Calculated properties

r2SCAN run on Pd4SbAs (space group Cmc21) finished: colour parameter L* = 80, redness (a*) = 1, CIE 1976 b* coordinate = 4, CIELAB chroma C* = 4
r2SCAN run on Y5Ga2B8 (yttrium gallium boride) (space group P4/mbm, no. 127) finished: colour parameter L* = 74, redness (a*) = 0.00, CIE 1976 b* coordinate = 3, CIELAB chroma C* = 3
r2SCAN run on As3PSn4 (space group P4/mmm, no. 123) finished: colour parameter L* = 89, redness (a*) = -2, CIE 1976 b* coordinate = 0.00, CIELAB chroma C* = 2
r²SCAN+rVV10 run on Cs2CuAmCl6 (cesium copper americium chloride) (space group Fm-3m, no. 225) finished: colour parameter L* = 35, redness (a*) = -1, CIE 1976 b* coordinate = -5, CIELAB chroma C* = 5
r2SCAN run on Ca-Mg-In compound Ca3Mg2In (space group Cmmm, no. 65) finished: colour parameter L* = 83, redness (a*) = -4, CIE 1976 b* coordinate = 1, CIELAB chroma C* = 4
r2SCAN run on Sr-Pt-Au compound SrPt3Au9 (space group C2/m, no. 12) finished: colour parameter L* = 79, redness (a*) = 0.00, CIE 1976 b* coordinate = 3, CIELAB chroma C* = 3
r2SCAN run on ScZr2AgN (scandium zirconium silver nitride) (space group P4/mmm, no. 123) finished: colour parameter L* = 75, redness (a*) = -3, CIE 1976 b* coordinate = -5, CIELAB chroma C* = 6
r2SCAN run on NSiV3 (space group Cmcm, no. 63) finished: colour parameter L* = 82, redness (a*) = 1, CIE 1976 b* coordinate = 8, CIELAB chroma C* = 8
r2SCAN run on Y-Ag-Sn compound Y2AgSn (space group Amm2, no. 38) finished: colour parameter L* = 74, redness (a*) = -1, CIE 1976 b* coordinate = 11, CIELAB chroma C* = 11
r2SCAN run on LiCuAu2 (space group P4/mmm) finished: colour parameter L* = 85, redness (a*) = 9, CIE 1976 b* coordinate = 8, CIELAB chroma C* = 12
r2SCAN run on YIrAs (yttrium iridium arsenide) (space group P-62m, no. 189) finished: colour parameter L* = 73, redness (a*) = 3, CIE 1976 b* coordinate = 5, CIELAB chroma C* = 6
r2SCAN run on Nb-Co-Zn compound Nb2Co3Zn (space group P63/mmc, no. 194) finished: colour parameter L* = 83, redness (a*) = -2, CIE 1976 b* coordinate = 3, CIELAB chroma C* = 4
r2SCAN run on Sc-Mn-In compound Sc6MnIn2 (space group P-62m, no. 189) finished: colour parameter L* = 71, redness (a*) = 3, CIE 1976 b* coordinate = -2, CIELAB chroma C* = 3
r2SCAN run on Nb-Co-Au compound Nb2Co2Au (space group P4/mbm, no. 127) finished: colour parameter L* = 79, redness (a*) = 0.00, CIE 1976 b* coordinate = -2, CIELAB chroma C* = 2
r2SCAN run on Rh-Cu-Zn compound Rh6CuZn5 (space group Immm, no. 71) finished: colour parameter L* = 76, redness (a*) = 0.00, CIE 1976 b* coordinate = -4, CIELAB chroma C* = 4
r2SCAN run on HfIrGe (hafnium iridium germanide) (space group P-62m, no. 189) finished: colour parameter L* = 75, redness (a*) = 1, CIE 1976 b* coordinate = 2, CIELAB chroma C* = 2
r2SCAN run on La-Mg-Au-Al compound La2MgAu3Al4 (space group P-4m2, no. 115) finished: colour parameter L* = 76, redness (a*) = -2, CIE 1976 b* coordinate = -1, CIELAB chroma C* = 3
r²SCAN+rVV10 run on BiCrSe2 (bismuth chromium selenide) (space group R-3m, no. 166) finished: colour parameter L* = 72, redness (a*) = -2, CIE 1976 b* coordinate = 1, CIELAB chroma C* = 2
r2SCAN run on Ca-Zn-Ga-Al compound CaZnGa2Al (space group I-4m2, no. 119) finished: colour parameter L* = 80, redness (a*) = -6, CIE 1976 b* coordinate = -1, CIELAB chroma C* = 6
r2SCAN run on Mg-Pt-Al compound Mg3Pt4Al7 (space group C2/m, no. 12) finished: colour parameter L* = 86, redness (a*) = 0.00, CIE 1976 b* coordinate = 3, CIELAB chroma C* = 3
r2SCAN run on Zr-Ru-Rh-In compound ZrRuRhIn (space group F-43m, no. 216) finished: colour parameter L* = 73, redness (a*) = 5, CIE 1976 b* coordinate = -1, CIELAB chroma C* = 6
r2SCAN run on Ca2MgAu4Si3 (space group P-4m2) finished: colour parameter L* = 76, redness (a*) = 0.00, CIE 1976 b* coordinate = 4, CIELAB chroma C* = 4
r2SCAN run on Ta2MoZn (space group P4/mmm) finished: colour parameter L* = 79, redness (a*) = 2, CIE 1976 b* coordinate = 3, CIELAB chroma C* = 4
r2SCAN run on Ge (germanium) (space group I4/mmm, no. 139) finished: colour parameter L* = 73, redness (a*) = -1, CIE 1976 b* coordinate = -6, CIELAB chroma C* = 6
r2SCAN run on cubic Laves phase LuAl2 (space group Fd-3m) finished: colour parameter L* = 85, redness (a*) = -3, CIE 1976 b* coordinate = 2, CIELAB chroma C* = 3
r2SCAN run on Sc-Zr-Cu-Al compound ScZrCu4Al2 (space group P4/mmm, no. 123) finished: colour parameter L* = 72, redness (a*) = 4, CIE 1976 b* coordinate = 10, CIELAB chroma C* = 11
r2SCAN run on Ta4W3Al (space group Pmmm) finished: colour parameter L* = 81, redness (a*) = 1, CIE 1976 b* coordinate = 5, CIELAB chroma C* = 6
r2SCAN run on YAl2Ge2 (yttrium aluminum germanide) (space group P-3m1, no. 164) finished: colour parameter L* = 72, redness (a*) = -1, CIE 1976 b* coordinate = -2, CIELAB chroma C* = 2
r2SCAN run on Mg-Pt-Ga compound Mg5Pt4Ga (space group P4/mmm, no. 123) finished: colour parameter L* = 90, redness (a*) = -1, CIE 1976 b* coordinate = 6, CIELAB chroma C* = 6
r2SCAN run on LaNi2P4 (lanthanum nickel phosphide) (space group I4/mmm, no. 139) finished: colour parameter L* = 73, redness (a*) = 1, CIE 1976 b* coordinate = 2, CIELAB chroma C* = 2
r2SCAN run on SrNiAlSi2 (strontium nickel aluminum silicide) (space group I-4m2, no. 119) finished: colour parameter L* = 74, redness (a*) = -3, CIE 1976 b* coordinate = 4, CIELAB chroma C* = 5
r2SCAN run on AsC2GeMn4 (space group P-6m2, no. 187) finished: colour parameter L* = 77, redness (a*) = 1, CIE 1976 b* coordinate = 0.00, CIELAB chroma C* = 1